Crystal  Symmetry  Theory  B0 [GPa]
Cu2ZnPbTe4  I-42m  PET-OMat-S (machine-learned potential)  43
ZnRh2Hf  Fm-3m  r²SCAN  201
Y3Ga3AlGe2  P-62m  r²SCAN  76
YIr3B2  P6/mmm  r²SCAN  264
Ba7Hf(BO3)6  R-3  r²SCAN  60
IrRuSr2O6  R-3  r²SCAN  190
TiSc5N6  C2/m  r²SCAN  227
Al2Au3Zr2  C2/m  r²SCAN  141